Computed values

Mg(H2PO4)2·2H2O (space group P21/c) | HSE06 | theoretical electronic band gap of a single layer 7.10 eV
hexagonal RhBa<sub>2</sub> (space group P6<sub>3</sub>mc) | r2SCAN+rVV10 | theoretical electronic band gap of a single layer 0.00 eV
UH2Br (space group R-3m) | HSE06 | theoretical electronic band gap of a single layer 1.69 eV
monoclinic TiLiCl<sub>4</sub> (space group P2/m) | HSE06 | theoretical electronic band gap of a single layer 2.97 eV